At the PBEsol level, the zirconium rhenium aluminum silicide Zr<sub>3</sub>ReAl<sub>3</sub>Si<sub>2</sub> (space group P-62m) ([0001] axis strained uniaxially by +2%) shows a near-Fermi-level density of states (DOS, window half-width ≈ 0.2 eV) of 0.553 states/eV per atom, an E<sub>strained</sub> − E<sub>unstrained</sub> of 3.733 meV per atom and an axial stress under uniaxial loading (tensile positive) of 3.645 GPa. According to HSE06, the (100) surface of FeCo4Ni8 (space group C2/m) (11.6 Å film) (remark: doubtful: the cells may be in different spin or electronic states, so their differences needn't come from the stated change) has a near-Fermi-level density of states (DOS, window half-width ≈ 0.2 eV) of 0.233 states/eV per atom, a degree of spin polarisation around E<sub>F</sub> of -19.34 % and a maximum site-projected spin moment of 3.309 μB. At the LDA level, ordered MoAs<sub>0.4</sub>P<sub>0.6</sub> (space group P-6m2) (lattice fixed to that of Ta<sub>5</sub>As<sub>2</sub>P<sub>3</sub>) shows a near-Fermi-level density of states (DOS, window half-width ≈ 0.2 eV) of 0.497 states/eV per atom. At the LDA+SOC level, the lanthanum aluminum germanide LaAlGe (space group P-6m2) shows a near-Fermi-level density of states (DOS, window half-width ≈ 0.2 eV) of 0.201 states/eV per atom and a mean Fermi speed of 3.372 10⁵ m/s.